1. diarsenic triselenide (As2Se3) in C2/m, As_Se center, most favourable growth environment for this defect, position 4i, (x, y, z) = (0.27, 0, 0.33): r2SCAN+rVV10 with HSE06 band edges (remark: further charges may be stable) formation energy with the Fermi level at midgap 0.53 eV
2. crednerite (CuMnO2): DFT-r2SCAN net spin moment 0.00 μ_B/atom